Calculated properties

Calculations on a ZnPS$_{3}$/ZrSSe van der Waals heterostructure with r²SCAN+rVV10 yield a binding energy E$_{b}$ of 13.76 meV Å⁻², an interlayer distance of 3.498 Å and a potential step due to the interface dipole of -0.089 eV.

With r²SCAN+rVV10, we obtain for C$_{6}$H$_{11}$I$_{3}$N$_{2}$ (P-1) a conduction-band density-of-states effective mass of 5.0 mₑ, a 300 K effective density of conduction-band states N$_{C}$ of 2.8e+20 cm^-3, an E$_{CB2}$ − E$_{CB1}$ of 0.00 eV, a hole effective mass m$_{h}$* of 3.7 mₑ, a density of states effective mass of holes of 6.7 mₑ and an effective DOS N$_{v}$ (T = 300 K) of 4.3e+20 cm^-3.

Calculations on ZnPtRuMn (F-43m) with r2SCAN yield a magnetic moment of 0.0 Bohr magnetons per atom.

With r²SCAN+rVV10, we obtain for the NbSe$_{2}$/monolayer PdS$_{2}$ junction an unrelaxed work of adhesion of 0.292 J m⁻², an interlayer distance of 3.14 Å, a contact work function of 5.78 eV and a vacuum-level shift ΔE$_{vac}$ upon sheet adsorption of -0.272 eV.

With r²SCAN with HSE06 band edges, we obtain for Si on N's site in β-Si3N4 (P63/m) (site 2c at 1/3 2/3 0.25, in the growth that favours it most) (remark: further charges may be stable) a defect formation energy of the +3 charge state for E$_{F}$ at the valence band edge of 1.59 eV, a defect formation energy of the +2 charge state for E$_{F}$ at the valence band edge of 1.79 eV, a defect formation energy of the +1 charge state for E$_{F}$ at the valence band edge of 2.21 eV, a defect formation energy of the 0 charge state for E$_{F}$ at the valence band edge of 5.84 eV and a defect formation energy of the -1 charge state for E$_{F}$ at the valence band edge of 10.12 eV.

With r2SCAN, we obtain for YLa$_{3}$O (Pm-3m) a line resistivity at 8 nm linewidth and 300 K (square cross-section, r2SCAN with any spin-orbit coupling correction) of 56.0 μΩ·cm, a r2SCAN Drude scattering time τ of electrons at 300 K, including any SOC correction of 8.0 fs, a r2SCAN Ziman electron-phonon resistivity at 77 K, SOC-corrected where applicable of 7.81 μΩ·cm, a plasma frequency (r2SCAN, with any SOC correction) of 4.02 eV, a phonon-limited TCR at 300 K of 0.346 % per K and a r2SCAN electrical resistivity anisotropy ratio (max/min, including any SOC correction) of 1.00.

With r2SCAN, we obtain for TaHfSb (I4/mmm) a resistivity–mean free path product along the worst axis of 45.0 ×10⁻¹⁶ Ω m².

With r2SCAN, we obtain for Ir$_{2}$MgSr$_{2}$ (C2/c) an Ir magnetic moment of 0.18 μ_B.